Calculated properties

ReCsBr<sub>6</sub> (C2/c) by r2SCAN+rVV10 -> energy above hull 12 meV/atom, cohesive energy 3.05 eV/atom, states at Fermi level 0.48 per eV per atom, unenhanced Sommerfeld coefficient 8.96 mJ/(mol K²), density 5.34 g/cm³, formation energy with spin-orbit coupling -0.836 eV/atom
Al<sub>5</sub>Cr<sub>2</sub>V<sub>2</sub> (Immm), -1% isotropic strain within the (001) plane by PBEsol+DMFT -> electronic heat capacity coefficient γ 50.076 mJ/(mol K²)
Sn<sub>2</sub>Ba (P-3m1) by DFT (r2SCAN) -> isochoric heat capacity (50 K) 42.6 J/(mol K), isochoric heat capacity (100 K) 63.3 J/(mol K), isochoric heat capacity (200 K) 71.7 J/(mol K), isochoric heat capacity (298 K) 73.2 J/(mol K), isochoric heat capacity (600 K) 74.4 J/(mol K), isochoric heat capacity (1000 K) 74.7 J/(mol K)
Ru<sub>4</sub>CoIr<sub>4</sub> (Imm2) by PBEsol+DMFT -> electronic heat capacity coefficient γ 23.850 mJ/(mol K²)
Sn3VSe3Te5 (P3m1) by PBEsol+DMFT -> electronic heat capacity coefficient γ 47.27 mJ/(mol K²)
Sn<sub>4</sub>AuPd<sub>3</sub>Ca<sub>2</sub> (P-4m2) by DFT (r2SCAN) -> energy above hull 50 meV/atom, cohesive energy 3.94 eV/atom, states at Fermi level 0.40 per eV per atom, unenhanced Sommerfeld coefficient 9.5 mJ/(mol K²), density 7.83 g/cm³, formation energy with spin-orbit coupling -0.644 eV/atom
Rh2ZrSb (P63/mmc) by DFT (r2SCAN) -> energy above hull 112 meV/atom, cohesive energy 5.60 eV/atom, states at Fermi level 0.55 per eV per atom, unenhanced Sommerfeld coefficient 5.16 mJ/(mol K²), density 9.74 g/cm³, formation energy with spin-orbit coupling -0.820 eV/atom
Bi<sub>2</sub>MnHf<sub>6</sub> (P-62m) by DFT (r2SCAN) -> energy above hull 36 meV/atom, cohesive energy 5.31 eV/atom, states at Fermi level 0.39 per eV per atom, unenhanced Sommerfeld coefficient 8.19 mJ/(mol K²), density 13.08 g/cm³, formation energy with spin-orbit coupling -0.185 eV/atom
Pt<sub>4</sub>CoPd (Pmmm) by PBEsol+DMFT -> electronic heat capacity coefficient γ 67.86 mJ/(mol K²)
Na2Tm2B2TeO10 (P21/c) by DFT (r2SCAN) -> vibrational entropy (50 K) 20 J/(mol K), vibrational entropy (100 K) 78 J/(mol K), vibrational entropy (200 K) 204 J/(mol K), vibrational entropy (298 K) 311 J/(mol K), vibrational entropy (600 K) 547 J/(mol K), vibrational entropy (1000 K) 748 J/(mol K)
Cd(H2PO4)2·2H2O (P21/c) by r2SCAN+rVV10 -> isochoric heat capacity (50 K) 55 J/(mol K), isochoric heat capacity (100 K) 111 J/(mol K), isochoric heat capacity (200 K) 195 J/(mol K), isochoric heat capacity (298 K) 256 J/(mol K), isochoric heat capacity (600 K) 370 J/(mol K), isochoric heat capacity (1000 K) 435 J/(mol K)
CoPt5 (Amm2) by DFT (r2SCAN) -> energy above hull 74 meV/atom, cohesive energy 5.55 eV/atom, states at Fermi level 0.84 per eV per atom, unenhanced Sommerfeld coefficient 11.94 mJ/(mol K²), density 19.14 g/cm³, formation energy with spin-orbit coupling -0.011 eV/atom
Ti4GaC2Bi (P-6m2) by DFT (r2SCAN) -> energy above hull 66 meV/atom, cohesive energy 5.58 eV/atom, states at Fermi level 0.39 per eV per atom, unenhanced Sommerfeld coefficient 7.36 mJ/(mol K²), density 6.96 g/cm³, formation energy with spin-orbit coupling -0.687 eV/atom
SnMg<sub>3</sub>Se<sub>4</sub> (Cmmm) by DFT-PBEsol -> lowest optical phonon at the zone centre (negative if imaginary) 64.06 cm⁻¹, mean linear thermal expansion coefficient at 300 K 18.08 10⁻⁶/K, mean Grüneisen parameter at 300 K 1.877, heat capacity at constant pressure at 300 K 196.96 J/(mol K), entropy at 298.15 K 296.96 J/(mol K)
Pt<sub>4</sub>CoFeTa<sub>2</sub> (Cmmm), at the lattice parameters of Ta<sub>2</sub>FeCoNi<sub>4</sub> by PBEsol+DMFT -> electronic heat capacity coefficient γ 41.152 mJ/(mol K²)
Ni<sub>7</sub>Ca<sub>3</sub>Si<sub>2</sub> (R-3m) by DFT (r2SCAN) -> energy above hull 21 meV/atom, cohesive energy 4.39 eV/atom, states at Fermi level 0.46 per eV per atom, unenhanced Sommerfeld coefficient 13.1 mJ/(mol K²), density 5.57 g/cm³
Ca2Ni3RhGe4 (P-4m2) by DFT (r2SCAN) -> energy above hull 28 meV/atom, cohesive energy 4.52 eV/atom, states at Fermi level 0.42 per eV per atom, unenhanced Sommerfeld coefficient 9.9 mJ/(mol K²), density 6.59 g/cm³
AlCr<sub>4</sub>Ti (F-43m) by DFT (r2SCAN) -> energy above hull 271 meV/atom, cohesive energy 3.58 eV/atom, states at Fermi level 0.79 per eV per atom, unenhanced Sommerfeld coefficient 11.16 mJ/(mol K²), density 6.06 g/cm³
PbFCl-type LaSF by DFT-PBEsol -> entropy at 298.15 K 87.69 J/(mol K)
V3Re4Si (Pmmm) by PBEsol+DMFT -> electronic heat capacity coefficient γ 10.064 mJ/(mol K²)
CaAg3In3 (Pmmn) by DFT (r2SCAN) -> energy above hull 48 meV/atom, cohesive energy 2.79 eV/atom, states at Fermi level 0.29 per eV per atom, unenhanced Sommerfeld coefficient 4.83 mJ/(mol K²), density 7.28 g/cm³
Ca2RuRh3Si4 (P-4m2) by DFT (r2SCAN) -> energy above hull 2 meV/atom, cohesive energy 5.53 eV/atom, states at Fermi level 0.33 per eV per atom, unenhanced Sommerfeld coefficient 7.8 mJ/(mol K²), density 5.99 g/cm³
alpha-CsHF<sub>2</sub> by DFT (r2SCAN) -> isochoric heat capacity (50 K) 38.0 J/(mol K), isochoric heat capacity (100 K) 56.4 J/(mol K), isochoric heat capacity (200 K) 65.6 J/(mol K), isochoric heat capacity (298 K) 71.2 J/(mol K), isochoric heat capacity (600 K) 84.8 J/(mol K), isochoric heat capacity (1000 K) 92.8 J/(mol K); vs experiment: heat capacity 87.3 J/(mol K) (single crystal, 298 K)
AgGa (P-6m2) by DFT-PBEsol -> entropy at 298.15 K 89.32 J/(mol K)
Ag<sub>5</sub>Ca<sub>4</sub>Sr (P4/mmm) by DFT (r2SCAN) -> energy above hull 39 meV/atom, cohesive energy 2.71 eV/atom, states at Fermi level 0.73 per eV per atom, unenhanced Sommerfeld coefficient 17.2 mJ/(mol K²), density 5.05 g/cm³
Pr3Si6N11 (P4bm) by DFT (r2SCAN) -> vibrational entropy (50 K) 14 J/(mol K), vibrational entropy (100 K) 60 J/(mol K), vibrational entropy (200 K) 170 J/(mol K), vibrational entropy (298 K) 276 J/(mol K), vibrational entropy (600 K) 538 J/(mol K), vibrational entropy (1000 K) 770 J/(mol K)
FeB-type LaSi by PET-OMAD-S (machine-learned potential) -> lowest optical phonon at the zone centre (negative if imaginary) 81.50 cm⁻¹, mean linear thermal expansion coefficient at 300 K 12.60 10⁻⁶/K, mean Grüneisen parameter at 300 K 1.573, heat capacity at constant pressure at 300 K 47.90 J/(mol K), entropy at 298.15 K 70.60 J/(mol K); vs experiment: linear thermal expansion coefficient 8.3 10⁻⁶/K (293 to 793 K)
Co<sub>2</sub>Fe (P-1) by DFT (r2SCAN) -> energy above hull 54 meV/atom, cohesive energy 4.80 eV/atom, states at Fermi level 0.68 per eV per atom, unenhanced Sommerfeld coefficient 4.83 mJ/(mol K²), density 8.55 g/cm³
AlMnTa (R-3m) by DFT (r2SCAN) -> energy above hull 66 meV/atom, cohesive energy 5.17 eV/atom, states at Fermi level 0.54 per eV per atom, unenhanced Sommerfeld coefficient 3.84 mJ/(mol K²), density 9.80 g/cm³, formation energy with spin-orbit coupling -0.250 eV/atom
amorphous Ta50Ti30La20 oxide by r2SCAN+rVV10 (remark: a learned potential made the glass) -> vibrational entropy at 300 K 2.44 k_B per atom, zero-point energy 69.6 meV/atom
OsCu<sub>2</sub>CsCl<sub>8</sub> (C2/m) by r2SCAN+rVV10 -> energy above hull 104 meV/atom, cohesive energy 3.30 eV/atom, states at Fermi level 0.37 per eV per atom, unenhanced Sommerfeld coefficient 10.4 mJ/(mol K²), density 3.92 g/cm³, formation energy with spin-orbit coupling -0.956 eV/atom
β-GaCo by PBEsol+DMFT -> electronic heat capacity coefficient γ 3.754 mJ/(mol K²)